According to MPB, on r2SCAN+rVV10 with the gap of HSE06, ScIn3S6 (R3) has a minimum center-to-center spacing of two waveguides at a wavelength of 1550 nm of 1397 nm.